crystal; symmetry; method; magnetization M [μB per atom]
orthorhombic AgSbSe; Pnma, #62; r²SCAN; 0.0